| crystal | symmetry | case | functional | remark | result | lab value |
|---|---|---|---|---|---|---|
| orthorhombic Li2CdZnGa6As8 | Pmm2, #25 | - | r²SCAN+rVV10 | - | atomic volume 21.2 Å^3/atom | - |
| cubic Ta3Al2C(100)/tetragonal AgTaF6(001) interface | - | - | r²SCAN+rVV10 | - | shortest distance across the interface 2.11 Å; interface dipole barrier 0.19 eV | - |
| double perovskite Sr2NdTaO6 | - | Vac_O, site multiplicity 4, Wyckoff letter e, coordinates 0.18 0.04 0.27 | HSE06 | further charges may be stable; 4f levels left out | (1+/2+) thermodynamic transition level above the valence band edge 3.60 eV; (1+/2+) thermodynamic transition level below the conduction band edge 1.67 eV; (0/1+) thermodynamic transition level above the valence band edge 4.40 eV; (0/1+) thermodynamic transition level below the conduction band edge 0.88 eV | - |
| stishovite (silica) | - | Mg_Si, substitution level 1/16 | r2SCAN | - | lattice parameter a 4.210 Å; c 2.689 Å; mean distance between the dopant and its 6 nearest neighbours 1.938 Å; relative variation of the volume per atom 1.957 % | - |
| orthorhombic La5As4Se | Immm, #71 | - | r²SCAN+rVV10 | - | bare conduction-electron plasma energy E_p 2.92 eV; lowest principal unscreened plasma frequency 2.73 eV; position of the lowest plasmon resonance 0.94 eV; interband transition threshold 1.41 eV; transparency window width above the plasmon energy 0.47 eV; opaque-surface solar absorptance α_sol 67 % | - |
| trigonal PbIr2O6 | P-31m, #162 | - | r2SCAN | - | ΔH_f -0.92 eV atom⁻¹ | - |
| cubic CaCuAgIn | F-43m, #216 | - | r2SCAN | - | elastic stiffness constant C11 87.3 GPa; elastic stiffness constant C12 53.8 GPa; elastic stiffness constant C44 15.3 GPa | - |
| hexagonal Y3PdAu2In3 | P-62m, #189 | - | r2SCAN | - | N(E_F) with SOC 0.45 per eV per atom | - |
| Ag3CuS2 | I41/amd | - | BEEF-vdW | - | lattice parameter a 9.026 Å; c 11.840 Å | a = 8.671, c = 11.757 Å (jalpaite, 298 K) |
| rhombohedral Ag12TeO7 | R-3, #148 | - | r2SCAN | - | ω_p 2.05 eV; rms Fermi velocity ⟨v_F²⟩^(1/2) 3.22 ×10⁵ m/s; interconnect figure of merit ρλ 39.0 ×10⁻¹⁶ Ω m²; lowest Drude plasma frequency 2.03 eV; ħω_p (max) 2.08 eV; product of bulk resistivity and mean free path (ρ_0λ) along the optimal axis 38.9 ×10⁻¹⁶ Ω m² | - |
| orthorhombic Co2Rh3Ir3 | Immm, #71 | - | r2SCAN | - | ω_p 6.31 eV; rms Fermi velocity ⟨v_F²⟩^(1/2) 4.60 ×10⁵ m/s; interconnect figure of merit ρλ 6.29 ×10⁻¹⁶ Ω m²; lowest Drude plasma frequency 5.71 eV; ħω_p (max) 6.67 eV; product of bulk resistivity and mean free path (ρ_0λ) along the optimal axis 5.70 ×10⁻¹⁶ Ω m² | - |
| rhombohedral LiNbCl6 (lithium hexachloroniobate) | R-3, #148 | Ti_Nb | r²SCAN+rVV10 with HSE06 band edges | The perfect crystal gains by a distortion that a defect or a carrier set off in another calculation, so it is probably unstable at 0 K, and these numbers are for the undistorted form | emission linewidth at room temperature for electron capture by the 0 charge state 0.68 eV | - |
| Hf3Ga electrode on amorphous HfO2 | - | - | r²SCAN with HSE06 band edges | a learned potential made the glass; doubtful | hole barrier height 4.256 eV | - |
| Sc3PdGa2AlGe2 | Amm2 | - | r2SCAN | - | palladium electric field gradient (V_zz) 0.63 ×10²¹ V/m²; Pd-site field-gradient asymmetry parameter 0.05; Pd quadrupolar coupling constant C_Q (absolute value) 10.0 MHz; highest nuclear quadrupole resonance frequency of palladium 3.00 MHz; gallium electric field gradient (V_zz) -5.56 ×10²¹ V/m²; Ga-site field-gradient asymmetry parameter 0.49 | - |
| monoclinic FeRhIr2 | C2/m, #12 | - | r2SCAN | - | atomic volume 13.7 Å^3/atom | - |
| tetragonal Ca4PdAu | P4/mmm, #123 | - | r2SCAN | - | Pd quadrupolar coupling constant C_Q (absolute value) 5.75 MHz; highest nuclear quadrupole resonance frequency of palladium 1.73 MHz | - |
| orthorhombic BaSbO2Cl | Cmcm, #63 | Sn_Sb | DD-RSH-CAM | - | (0/1+) thermodynamic transition level above the valence band edge 1.63 eV; (0/1+) thermodynamic transition level below the conduction band edge 3.45 eV; (1-/0) thermodynamic transition level above the valence band edge 2.19 eV; (1-/0) thermodynamic transition level below the conduction band edge 2.88 eV | - |
| monoclinic La3Au4Al2 | C2/m, #12 | - | r2SCAN | - | G 20.4 GPa; Young's modulus (Y) 56.6 GPa; Poisson's coefficient ν 0.38; ρ 9.76 g cm⁻³; bulk modulus of elasticity 79.3 GPa; elastic anisotropy (universal index) 2.4 | - |
| monoclinic InGaZnO4 (IGZO) | P2/m, #10 | Vac_O–Vac_O center, long-range-ordered alloy | HSE06 | v_O–v_O(+4) may not be converged | (2+/4+) thermodynamic transition level above the valence band edge 1.83 eV; (2+/4+) thermodynamic transition level below the conduction band edge 1.15 eV | - |
| tetragonal Ag2SiAs2(110) surface | I-42d, #122 | 9.6 Å thick film | HSE06 | - | calculated min. direct gap 1.602 eV | - |
| tetragonal ThCu2Si2 | I4/mmm, #139 | - | r2SCAN | - | bare conduction-electron plasma energy E_p 3.72 eV; lowest principal unscreened plasma frequency 3.16 eV; position of the lowest plasmon resonance 15.92 eV; opaque-surface solar absorptance α_sol 46 %; daylight transmission at 10 nm thickness 21 %; width of the energy range where the principal components of Re ε differ in sign 0.00 eV | - |
| triclinic Ti4SnO10 | P-1, #2 | - | r²SCAN with spin–orbit coupling | - | band gap E_g including spin-orbit coupling (r2SCAN) 2.29 eV | - |
| rhombohedral Au3VSSe3 | R3m, #160 | - | r²SCAN+rVV10 | - | atomic volume 25.7 Å^3/atom | - |
| monoclinic KNaPt(CN)4·3H2O | Cc, #9 | - | HSE06 | - | calculated E_g 1.87 eV | - |
| monoclinic MnPtSb6 | C2/m, #12 | - | r²SCAN+rVV10 | - | calculated band gap with SOC 0.00 eV | - |
| CrB6H16 | P-1 | - | r²SCAN+rVV10 | - | elastic stiffness constant C45 -0.7 GPa; elastic stiffness constant C46 1.1 GPa; elastic stiffness constant C56 -2.2 GPa | - |
| monoclinic C6H8N2 | P21/c, #14 | under an applied pressure of 1.5 GPa | HSE06+D3(BJ) | - | calculated E_g 3.86 eV | - |
| cubic LiY12Co6 | Im-3, #204 | - | r2SCAN | - | ΔH_f -0.04 eV atom⁻¹ | - |
| monoclinic HfZr2VN4 | Cm, #8 | uniaxial strain ε = +0.75% along [100] | HISS | - | magnetic moment per atom 0.00 μB/atom | - |
| Y2Si3O3N4 | P-421m | - | r2SCAN | signs depend on the cell's orientation | frequency-doubling coefficient d14 -2.69 pm/V | - |
| rhombohedral HfSn(BO3)2 | R-3, #148 | - | r2SCAN | - | electron eff. mass (ab plane) 1.1 mₑ; m_e*[001] 1.1 mₑ | - |
| orthorhombic Mg2GaSbN4 | Pmn21, #31 | - | r2SCAN | - | nearest-neighbour Ga–N distance 1.95 Å; nearest-neighbour Sb–N distance 1.98 Å; nearest-neighbour Mg–N distance 2.06 Å | - |